Simulation summary

Within GGA-PBE, SnPtSe4 (Imma, orthorhombic) is found to have a cell volume V (24 atoms) of 636.4 Å³.
TiGe (Immm) was studied in r²SCAN, where its volume of the conventional unit cell (16 atoms) equals 265.8 Å³.
Ge3Sb4 (P63/m) was studied in PET-OMat-S (machine-learned potential), where its conventional cell volume (Z = 2) equals 476.7 Å³.
YZrAsS5 (P212121) was studied in r2SCAN+rVV10, where its unit cell volume equals 657.0 Å³ and its number of atoms in the cell equals 32.
Within r²SCAN, AgInTe2 (I-42d, tetragonal) is found to have a unit cell volume of 545.5 Å³ and a number of formula units Z of 4.
Within r²SCAN, LaRuSi (P4/nmm, tetragonal) is found to have a unit-cell volume (6 atoms) of 129.7 Å³ and a volume per atom of 21.61 Å³.
Within rigid-ion Morse (force field), BaSr2Ti2SnO9 (P3m1, trigonal) is found to have a conventional cell volume of 191.2 Å³, a number of atoms in the cell of 15 and a volume per atom of 12.75 Å³.
Within LDA, TiSnS4 (P-3m1, trigonal) is found to have a conventional cell volume (6 atoms) of 118.4 Å³.